Compound	Symmetry	Case	Functional	Remark	Result
ZnAu₂Mg₂	No. 71	-	r2SCAN	-	elastic constant C44 19.4 GPa; elastic constant C55 10.6 GPa; elastic constant C66 44.3 GPa
Ni₂RuTi	No. 123	-	PBEsol	-	C13 185.6 GPa; C33 328.4 GPa; C44 157.8 GPa; free-carrier plasma energy averaged over all directions 4.554 eV; in-plane Drude plasma frequency 4.255 eV; Drude plasma energy ħω_p along the c axis 5.099 eV
cotunnite-type CaF₂	-	-	r2SCAN	-	hole eff. mass (c direction) 3.9 m_0; m*_h,b 4.5 m_0; a-axis hole mass m_h,a 7.5 m_0
SnMnLaCaO₆	No. 1	-	r2SCAN+U	-	effective density of states in the valence band at 300 K 2.2e+19 cm⁻³; E(VB) − E(VB−1) in the spin channel of the valence-band maximum 0.30 eV; separation of the valence-band edges of the two spin channels 1.49 eV
high-temperature clinoenstatite (MgSiO3)	C2/c	-	derived from diffusion Monte Carlo on cohesion (with LDA's fixed nodes) and from the RPA on formation and cohesion (on r2SCAN's orbitals)	-	cohesive-energy deficit in the random-phase approximation (RPA) 0.26 eV per atom
VSb₃Se₈	No. 166	at 300 K	r2SCAN+rVV10	metallic, and in good metals electrons carry most of the heat; the lattice part leaves out scattering by electrons, so may be too high	lattice thermal conductivity along the a axis within a single 100 nm grain 5.1 W/(m·K); lattice thermal conductivity along the b axis within a single 100 nm grain 5.1 W/(m·K); c-axis lattice thermal conductivity of a single 100 nm grain 0.68 W/(m·K)
TaAlSn₂O₆	No. 148	-	r2SCAN+rVV10	-	ΔH_f -2.51 eV per atom
Mo₅V₄Ti	No. 123	-	r2SCAN	-	EFG V_zz (Ti) 0.29 ×10²¹ V/m²; Ti quadrupolar asymmetry parameter η_Q 0.00; absolute value of the nuclear quadrupole coupling constant of titanium 1.72 MHz; highest-frequency Ti NQR line 0.368 MHz
Cr₃Ba₅O₁₃	No. 4	-	r2SCAN+U	-	bulk elastic modulus 56 GPa
hexagonal Mo₂GaC(101̄0)/tetragonal lutetium phosphate (100) interface	-	-	r2SCAN+rVV10	-	shortest nearest-neighbor distance across the interface 2.28 Å; interface dipole 0.07 eV
HgS₂O₆F₂	No. 147	-	r2SCAN+rVV10	-	electron effective mass m* 1.10 m_0
MoLuO₄	No. 2	-	HSE06	-	theoretical VBM–CBM gap 1.96 eV